Computed values

With DFT (r2SCAN), we obtain for Ca4GeAs (P4/mmm) an abs. cross section per particle volume (small sphere in water, 400–700 nm) of 9.5 μm²/μm³ and an abs. cross section per particle volume (small sphere in water, 700–1350 nm) of 2.4 μm²/μm³.